Simulation summary

Formula, Space group, System, Theory, Result
V2Pd8Sb, C2/m, 121Sb Mössbauer spectrum, r2SCAN, Sb IS vs. InSb 1.11 mm/s; Sb quadrupole coupling constant 4.02 mm/s; electric field gradient Vzz at Sb -9.16 ×10²¹ V/m²; η of the EFG at Sb 0.81
Sr6PdSb2, "P-62m, No. 189", Sb-121 Mossbauer data, r2SCAN+rVV10, Sb IS vs. InSb 1.30 mm/s; Sb quadrupole coupling constant -0.03 mm/s; electric field gradient Vzz at Sb 0.067 ×10²¹ V/m²; η of the EFG at Sb 0.00
ScMgSb, "P4/nmm, No. 129", Sb-121 Mossbauer data, r2SCAN, Sb IS vs. InSb 1.57 mm/s; Sb quadrupole coupling constant 1.89 mm/s; electric field gradient Vzz at Sb -4.31 ×10²¹ V/m²; η of the EFG at Sb 0.00
BaAuSbSe3, "P21/m, No. 11", Sb-121 Mossbauer data, r2SCAN+rVV10, Sb IS vs. InSb -8.31 mm/s; Sb quadrupole coupling constant 2.61 mm/s; electric field gradient Vzz at Sb -5.95 ×10²¹ V/m²; η of the EFG at Sb 0.28
Sc6CoSb2, P-62m, 121Sb Mössbauer spectrum, r2SCAN, Sb IS vs. InSb 1.80 mm/s; Sb quadrupole coupling constant 0.55 mm/s; electric field gradient Vzz at Sb -1.26 ×10²¹ V/m²; η of the EFG at Sb 0.00
double perovskite Ba2HoSbO6, -, Sb-121 Mossbauer data, r2SCAN, Sb IS vs. InSb 8.42 mm/s; Sb quadrupole coupling constant 0.00 mm/s
Sr2ZnSbS5, Cmc21, 121Sb Mössbauer spectrum, r2SCAN, Sb IS vs. InSb -3.95 mm/s; Sb quadrupole coupling constant 3.20 mm/s; electric field gradient Vzz at Sb -7.29 ×10²¹ V/m²; η of the EFG at Sb 0.03
Ga2SbTe4Cl7, "P21/c, No. 14", Sb-121 Mossbauer data, r2SCAN+rVV10, Sb IS vs. InSb -4.97 mm/s; Sb quadrupole coupling constant 8.74 mm/s; electric field gradient Vzz at Sb -19.9 ×10²¹ V/m²; η of the EFG at Sb 0.38